formula	symmetry	theory	result
Ga3ScO6	No. 187	HSE06	cell volume (Z = 1) 109.1 Å³
NbKB2O6	No. 36	r²SCAN	unit-cell volume 589.6 Å³; number of formula units Z 4